DFT results

formula & symmetry & case & functional & remark & result \\
\hline
RbNa3Ag2Sb2 & Pm, #6 & - & r2SCAN+rVV10 & - & electric field gradient (EFG) V_zz at rubidium nuclei -3.38 ×10²¹ V/m²; asymmetry parameter of the electric field gradient at Rb 0.28; size of the Rb NMR quadrupolar coupling C_Q 10.9 MHz; highest pure quadrupole resonance frequency of rubidium 5.53 MHz; electric field gradient (EFG) V_zz at silver nuclei -17.8 ×10²¹ V/m²; asymmetry parameter of the electric field gradient at Ag 0.36 \\
cubic KY3F10 & - & T/K = 300 & r2SCAN & - & frequency below which phonons contribute 50% of κ_L 57 cm⁻¹; frequency below which phonons contribute 90% of κ_L 160 cm⁻¹ \\
LaRh & Cmcm, #63 & - & HSE06 & - & average volume per atom 23 A^3/atom \\
Ba2CrS4 & Pnma, #62 & - & r2SCAN+rVV10 & - & electron DOS effective mass 0.81 m₀; 300 K effective density of conduction-band states N_C 1.8e+19 cm⁻³; energy separation to the next conduction band of the same spin 0.02 eV; E_CBM(opposite spin) − E_CBM 0.68 eV; m_h* 1.4 m₀; hole DOS effective mass 1.3 m₀ \\
SrY2S4 & Cmcm, #63 & - & r2SCAN+rVV10 & - & energy separation ΔE to the next valence band 0.02 eV \\
AgRhF6 & P21/c & - & r2SCAN & - & magnetization M 0.2 μB per atom \\
In2Al3PAs4(010) surface & Cm, #8 & 4.1 Å thick layer & PBEsol & - & E_vac − E_VBM 5.5 eV \\
a-(Al2O3)0.8(Y2O3)0.2 & - & - & r2SCAN+rVV10 & a learned potential made the glass & k_min(300 K) in the Cahill-Pohl model 1.2 W/(m K); Cahill-Pohl lower limit to the thermal conductivity at high T 1.5 W/(m K); longitudinal acoustic (LA) sound velocity v_LA 6.80 km s⁻¹; transverse sound velocity 3.71 km s⁻¹ \\
Na5Co2S4Br & I4mm, #107 & - & r2SCAN shifted to the HSE06 gap & - & long-wavelength index of refraction 1.92; high-frequency dielectric constant 3.68; n at 589 nm 1.98; Δn (long-wavelength limit) 0.151; birefringence Δn at 589 nm 0.187; Abbe's number 18 \\
AuBe2(10-13) surface & P6_3/mmc, #194 & - & r2SCAN & - & specific surface energy 1.6 J m⁻² \\
MgHgCd2S4 & I-42m & (110) surface, ending in MgHgS2 over Cd2S2 and, on the other side, ending in Cd2S2 over MgHgS2 & r2SCAN+rVV10 & - & average surface energy 0.57 J m⁻²; average of the principal surface stresses (mean of both faces, tension positive) 0.1 N/m \\
TlIn2PaBr8 & P2/m, #10 & - & r2SCAN+rVV10 & - & number of 6s electrons per thallium atom in filled states 2.0; occupied Tl 6s band centre relative to the VBM -4.37 eV; number of 6p electrons per thallium atom in filled states 0.8; number of 5s electrons per indium atom in filled states 1.9; occupied In 5s band centre relative to the VBM -2.55 eV; number of 5p electrons per indium atom in filled states 0.9 \\